Computed values

n-butane (C4H10), P = 2 GPa by HSE06+BSE => binding energy of the lowest direct exciton 1.710 eV, energy of the lowest bright exciton 7.795 eV, refractive index at 589 nm with excitons 1.682
aluminum arsenate [Cmcm] by G0W0+BSE => binding energy of the lowest direct exciton 0.763 eV, refractive index at 589 nm with excitons 1.731; vs expt.: AlAsO4 (trigonal, P3121): refractive index 1.596 (at 589.6 nm)
CaLa2SiO6 [R-3] by HSE06+BSE (remark: doubtful) => binding energy of the lowest direct exciton 0.682 eV, energy of the lowest bright exciton 5.562 eV, refractive index at 589 nm with excitons 2.105
yttrium oxyfluoride [Pnma] by HSE06+BSE => binding energy of the lowest direct exciton 0.857 eV, energy of the lowest bright exciton 6.550 eV, refractive index at 589 nm with excitons 1.867; vs expt.: YOF (orthorhombic): refractive index 1.76 (at 589 nm)
AlCl6In [C2], under uniaxial strain of +1% in the [100] direction by HSE06+BSE => binding energy of the lowest direct exciton 1.293 eV, energy of the lowest bright exciton 4.266 eV, onset of strong absorption (10 per μm) 4.217 eV, reflectance at 589 nm 10.07 %, refractive index at 589 nm 1.930
calcium hafnate [R3c] by HSE06+BSE => binding energy of the lowest direct exciton 0.610 eV, energy of the lowest bright exciton 5.985 eV, refractive index at 589 nm with excitons 2.086
nitrogen [P6_3/mmc] by HSE06+BSE => binding energy of the lowest direct exciton 6.218 eV, energy of the lowest bright exciton 7.447 eV, refractive index at 589 nm with excitons 1.392; vs expt.: N2 (solid): refractive index 1.22 (at 488 nm, 60 K)
Li7O4Rb [P-43m] by HSE06+BSE => binding energy of the lowest direct exciton 1.115 eV, energy of the lowest bright exciton 4.286 eV, refractive index at 589 nm with excitons 1.915
C8H2Cl4O4 [C2/m], P = 1.5 GPa by G0W0+BSE => binding energy of the lowest direct exciton 1.842 eV, energy of the lowest bright exciton 4.178 eV, refractive index at 589 nm with excitons 1.853
sodium hydrogen selenate [I-4] by HSE06+BSE => binding energy of the lowest direct exciton 1.277 eV, refractive index at 589 nm with excitons 1.911
COSe [R3m], P = 4 GPa by HSE06+BSE => binding energy of the lowest direct exciton 1.879 eV, energy of the lowest bright exciton 2.928 eV, refractive index at 589 nm with excitons 2.138
Br2Cl2Zr [P2/c] by HSE06+BSE => binding energy of the lowest direct exciton 1.984 eV, energy of the lowest bright exciton 3.321 eV